crystal	symmetry	theory	result
KPuTeCl2	Cmcm	r²SCAN+rVV10	band centre from the Fermi level (filled shells, Te 5s) -10.87 eV; electrons per atom (filled shells, Te 5p) 4.4; band centre from the Fermi level (filled shells, Te 5p) -2.38 eV; electrons per atom (filled shells, Cl 3p) 5.5; band centre from the Fermi level (filled shells, Cl 3p) -3.89 eV
uranium monobismuthide	#166	r²SCAN+rVV10	band centre from the Fermi level (filled shells, Bi 6p) -2.42 eV
RbTh2Se6	#71	r²SCAN+rVV10	band centre from the Fermi level (filled shells, Se 4p) -2.77 eV
Ag3SbTe4	#31	r²SCAN+rVV10	band centre from the Fermi level (filled shells, Te 5s) -11.50 eV; electrons per atom (filled shells, Te 5p) 4.5; band centre from the Fermi level (filled shells, Te 5p) -2.93 eV
CsCuUTe4	#11	r²SCAN+rVV10	band centre from the Fermi level (filled shells, U 5f) -0.78 eV; electrons per atom (filled shells, Te 5s) 1.8; band centre from the Fermi level (filled shells, Te 5s) -10.81 eV; electrons per atom (filled shells, Te 5p) 4.4; band centre from the Fermi level (filled shells, Te 5p) -2.30 eV
TlCu2Te2	#139	r²SCAN	band centre from the Fermi level (filled shells, Te 5s) -11.53 eV; electrons per atom (filled shells, Te 5p) 4.6; band centre from the Fermi level (filled shells, Te 5p) -3.04 eV
La6IrS5	#12	r²SCAN+rVV10	band centre from the Fermi level (filled shells, S 3p) -4.35 eV
Ag3Bi8S13	#12	r²SCAN+rVV10	band centre from the Fermi level (filled shells, S 3p) -4.06 eV
Ba4U3S10	#139	r²SCAN+rVV10	band centre from the Fermi level (filled shells, S 3p) -3.54 eV
Ce3Cd2As6	#2	r²SCAN	band centre from the Fermi level (filled shells, As 4s) -10.67 eV; electrons per atom (filled shells, As 4p) 3.7; band centre from the Fermi level (filled shells, As 4p) -2.69 eV
YZr3C2S2	#156	r²SCAN	band centre from the Fermi level (filled shells, S 3p) -4.74 eV
AgSn2GeAs4	#121	r²SCAN+rVV10	band centre from the Fermi level (filled shells, Ge 4s) -10.35 eV; electrons per atom (filled shells, Ge 4p) 2.4; electrons per atom (filled shells, As 4s) 1.7; band centre from the Fermi level (filled shells, As 4s) -11.93 eV; electrons per atom (filled shells, As 4p) 3.6; band centre from the Fermi level (filled shells, As 4p) -4.11 eV
Y6Ge2BiTe3	#12	r²SCAN+rVV10	band centre from the Fermi level (filled shells, Bi 6s) -11.30 eV; electrons per atom (filled shells, Bi 6p) 3.8; band centre from the Fermi level (filled shells, Bi 6p) -2.66 eV; electrons per atom (filled shells, Te 5s) 1.7; band centre from the Fermi level (filled shells, Te 5s) -12.29 eV; electrons per atom (filled shells, Te 5p) 4.6
In2SbAs	#115	r²SCAN+rVV10	band centre from the Fermi level (filled shells, Sb 5p) -2.45 eV; electrons per atom (filled shells, As 4s) 1.5; band centre from the Fermi level (filled shells, As 4s) -10.86 eV; electrons per atom (filled shells, As 4p) 3.7; band centre from the Fermi level (filled shells, As 4p) -2.79 eV
Sc6As3P2Te	C2/m	r²SCAN	band centre from the Fermi level (filled shells, P 3p) -3.07 eV; electrons per atom (filled shells, Te 5s) 1.7; band centre from the Fermi level (filled shells, Te 5s) -12.55 eV; electrons per atom (filled shells, Te 5p) 4.6; band centre from the Fermi level (filled shells, Te 5p) -4.13 eV
La5AsSe4	#139	r²SCAN+rVV10	band centre from the Fermi level (filled shells, As 4p) -2.65 eV; electrons per atom (filled shells, Se 4p) 4.4; band centre from the Fermi level (filled shells, Se 4p) -4.42 eV
EuAgAs	#194	r²SCAN	band centre from the Fermi level (filled shells, As 4s) -11.51 eV; electrons per atom (filled shells, As 4p) 4.0; band centre from the Fermi level (filled shells, As 4p) -3.12 eV
CsTl2TeSe	#11	r²SCAN+rVV10	band centre from the Fermi level (filled shells, Te 5s) -10.95 eV; electrons per atom (filled shells, Te 5p) 4.4; band centre from the Fermi level (filled shells, Te 5p) -2.20 eV; electrons per atom (filled shells, Se 4p) 4.7; band centre from the Fermi level (filled shells, Se 4p) -2.10 eV
Nb3VC2P2	#156	r²SCAN	band centre from the Fermi level (filled shells, P 3p) -4.29 eV
In4Sb3As	P-43m	r²SCAN+rVV10	band centre from the Fermi level (filled shells, Sb 5p) -2.48 eV; electrons per atom (filled shells, As 4s) 1.5; band centre from the Fermi level (filled shells, As 4s) -10.92 eV; electrons per atom (filled shells, As 4p) 3.7; band centre from the Fermi level (filled shells, As 4p) -2.85 eV
La8GeSe7	#225	r²SCAN+rVV10	band centre from the Fermi level (filled shells, Ge 4p) -1.71 eV; electrons per atom (filled shells, Se 4p) 4.5; band centre from the Fermi level (filled shells, Se 4p) -4.38 eV